With r2SCAN+rVV10, we obtain for MgZnPbVO$_{6}$ in R3, rhombohedral an electronic DOS in a window of about ±0.2 eV centered on the Fermi energy of 0.364 states/eV per atom. With DFT (r2SCAN), we obtain for La2NiPtP2 in P-6m2 a volume of 20.3 Å³ per atom. With hybrid DFT (HSE06), we obtain for SnGeTe$_{2}$ in R$\bar{3}$m, rhombohedral an optical dielectric constant of 53.2, an optical refractive index of 7.29, a birefringence of 0.101, a below-bandgap Fresnel reflectance of 0.576 and a clamped-ion polarisability of 26.1 Å³ per formula unit. With hybrid DFT (HSE06), we obtain for Ni3Si in Fm-3m a volume of 10.5 Å³ per atom. Calculations on langbeinite-type Cs$_{2}$Ca$_{2}$Be$_{3}$F$_{12}$ with DFT (r2SCAN) yield a ΔE$_{f}$ of -3.69 eV/atom. Calculations on amorphous AlYSiO$_{x}$ (Al:Y:Si = 69:25:6) with r2SCAN+rVV10 (remark: a learned potential made the glass) yield a volumetric mass density of 3.726 g/cm3, an elastic modulus of 132.452 GPa, a mean number of nearest neighbours around a cation of 4.996, a mean bond length ⟨d⟩ of 1.968 angstrom and a ΔE$_{f}$ of -3.381 eV/atom. With DFT (r2SCAN), we obtain for ZnTiSb$_{2}$O$_{6}$ in P1, triclinic a ΔE(VB1–VB2) of 0.20 eV. With r2SCAN+rVV10, we obtain for BaBi$_{2}$ in C2/m, monoclinic an average Bader volume of Ba of 31.1 Å³ and an average Bader volume of Bi of 43.1 Å³. Calculations on Sr$_{3}$Zn$_{2}$P$_{4}$ in C2/m, monoclinic (at 300 K) with DFT (r2SCAN) yield a phonon frequency below which 50% of the heat is carried of 54 cm⁻¹ and a phonon frequency below which 90% of the heat is carried of 134 cm⁻¹. With DFT (PBEsol), we obtain for Ba3PtPd4Au4 in P2 (2 + 2 superlattice) a volume of 20.8 Å³ per atom. With r2SCAN+U, we obtain for MgNiFe4O8 in C2/m, #12 (absolute temperature 300 K) an a-axis κ$_{ph}$ within one 100 nm crystallite of 10 W/(m·K), a b-axis κ$_{ph}$ within one 100 nm crystallite of 12 W/(m·K) and a c-axis κ$_{ph}$ within one 100 nm crystallite of 10 W/(m·K). Calculations on the (0001) surface of W3Mo2 in R-3m (13.6 Å film) with DFT (PBEsol) yield a theoretical energy gap of 0.00 eV. With r2SCAN+rVV10, we obtain for CsPrZnTe3 in Cmcm (at 300 K) a median speed of the phonons responsible for heat conduction along the easiest heat-flow direction of 1.2 km/s and a median τ of heat-carrying phonons along the κ$_{max}$ direction of 9.3 ps. With r2SCAN+U, we obtain for EuVF6 in R-3 a saturation magnetization of 0.75 T and an electron spin polarisation at ε$_{F}$ of 100 %. With r2SCAN+rVV10, we obtain for BaPdSb3 in Cmcm a per-atom electron population of the occupied Ba(5p) states of 6.0, a normalized first moment of the occupied Ba 5p projected density of states about E$_{F}$ of -14.06 eV, a per-atom electron population of the occupied Pd(4d) states of 9.4, a normalized first moment of the occupied Pd 4d projected density of states about E$_{F}$ of -3.42 eV, a per-atom electron population of the occupied Sb(5s) states of 1.8 and a normalized first moment of the occupied Sb 5s projected density of states about E$_{F}$ of -9.35 eV. Calculations on C$_{12}$H$_{17}$PS in P1, triclinic with r2SCAN+rVV10 yield an effective mass of electrons at an angle of 4° to the crystallographic c axis of 6.6 m0, an electron effective mass at 2° from the normal to the bc plane of 14 m0 and an electron effective mass at 6° from the normal to the ac plane of 43 m0. With r2SCAN+rVV10, we obtain for Bi$_{2}$Al$_{4}$O$_{9}$ (100) (Pbam) with a Ba$_{3}$As$_{2}$O$_{8}$ (01$\bar{1}$2) (R$\bar{3}$m) overlayer, fit 2 a work of separation W$_{sep}$ of 1.13 J m⁻², a shortest film–substrate distance of 1.84 angstrom and an interfacial dipole of -0.124 eV. With r2SCAN + SOC, we obtain for CsNa$_{2}$VSe$_{4}$ in I$\bar{4}$2m, tetragonal a valence-band split-off energy of 0.19 eV, a SOC-induced valence-band spin splitting of 8 meV, a valence-band spin-splitting strength α$_{v}$ of 0.15 eV Å and a spin-orbit-induced spin splitting in the conduction band of 0.00 meV. With r2SCAN+rVV10, we obtain for TaVSbTe$_{6}$ in P$\bar{3}$, trigonal (remark: the magnetic order is undecided) a net magnetic moment μ of 0.00 μB/atom. With DFT (r2SCAN), we obtain for Mn$_{3}$SbN (manganese antimony nitride) in P$\bar{4}$m2, tetragonal a K$_{0}$ of 83 GPa. With r2SCAN+rVV10, we obtain for ZnBeTe2 in Pmn21 a ΔE$_{hull}$ of 24 meV atom⁻¹, a cohesive energy of 3.12 eV/atom, a ρ$_{calc}$ of 5.44 g/cm3 and a DFT+SOC formation energy of -0.463 eV/atom. Calculations on holes in the valence band of SrF$_{4}$ in C2/m, monoclinic with r2SCAN + SOC yield a Seebeck coefficient α for a doping density of 1e+18/cm³ at 300 K of 789 uV/K, a Seebeck coefficient α for a doping density of 1e+19/cm³ at 300 K of 591 uV/K, a Seebeck coefficient α for a doping density of 1e+20/cm³ at 300 K of 394 uV/K and a Seebeck coefficient α for a doping density of 1e+21/cm³ at 300 K of 205 uV/K. With DFT (r2SCAN), we obtain for Mn9Co7 in Pm-3m a normalized volume derivative of the magnetic moment, (V/M)(dM/dV) of 0.51 and a bulk modulus −V(∂P/∂V) of 170 GPa. With r2SCAN+rVV10, we obtain for K$_{3}$W$_{2}$O$_{7}$ in I4/mmm, tetragonal a K$_{0}$ of 124 GPa. Calculations on KCu$_{3}$O(SO$_{4}$)$_{2}$Cl in Pnma, orthorhombic with r2SCAN+U yield a per-atom electron population of the occupied K(3p) states of 6.0, an occupied K 3p band center relative to the valence band maximum of -11.51 eV, a per-atom electron population of the occupied Cu(3d) states of 9.2, an occupied Cu 3d band center relative to the valence band maximum of -3.16 eV, a per-atom electron population of the occupied S(3p) states of 1.2 and an occupied S 3p band center relative to the valence band maximum of -6.63 eV. Calculations on BeZnGe$_{2}$N$_{4}$ in I$\bar{4}$, tetragonal (at 4.5 GPa) with DFT (r2SCAN) yield a softest optical mode frequency at q = 0 (negative if unstable) of 206.2 cm⁻¹, a mean high-frequency relative permittivity of 5.235, a static refractive index n(0) averaged over directions of 2.288 and a refractive index difference n$_{e}$ − n$_{o}$ of 0.028. Calculations on La$_{4}$Pd$_{9}$Al$_{24}$ in P$\bar{1}$, triclinic with DFT (r2SCAN) yield a volume of 17.8 Å³ per atom. Measurements on PbCl2 (Pnma) find a refractive index of 2.22 (at 589 nm) and a refractive index of 2.199 (298 K). With r2SCAN shifted to the HSE06 gap + SOC, we obtain for cotunnite (PbCl2) in Pnma a refractive index n$_{a}$ at 589 nm of 2.31, a refractive index n along [010] at λ = 589 nm of 2.35 and a refractive index along the c axis at 589 nm of 2.32. Calculations on electrons in Ge2OF4 in Cc with r2SCAN + SOC yield a Seebeck coefficient α for a doping density of 1e+18/cm³ at 900 K of -708 uV/K, a Seebeck coefficient α for a doping density of 1e+19/cm³ at 900 K of -510 uV/K, a Seebeck coefficient α for a doping density of 1e+20/cm³ at 900 K of -312 uV/K and a Seebeck coefficient α for a doping density of 1e+21/cm³ at 900 K of -122 uV/K. With DFT (r2SCAN), we obtain for La$_{4}$RhPt in P2$_{1}$/m, monoclinic a ΔE$_{f}$ of -0.73 eV/atom. Calculations on Mg2TaN3 in Cmc21 with DFT (r2SCAN) yield a phononic thermal conductivity κ$_{ph}$ parallel to the crystallographic a axis at 300 K from the BTE at the r2SCAN level of 31.37 W/(m·K), a κ$_{lat}$,b (300 K, BTE, r2SCAN) of 32.29 W/(m·K), a lattice thermal conductivity along [001] at 300 K obtained by solving the BTE with r2SCAN force constants of 37.59 W/(m·K), a Λ$_{50}$ at 300 K (phonon BTE, r2SCAN) of 185.1 nm, a mean κ$_{lat}$ at 300 K with no phonon–isotope scattering (r2SCAN phonon BTE) of 34.48 W/(m·K) and a proportion of heat-carrying phonon scattering due to four-phonon interactions in an r2SCAN BTE calculation at 300 K of 2.2 %. With DFT (r2SCAN), we obtain for CoCu2Al3 in P4/mmm a Fermi-level density of states of 0.17 per eV per atom.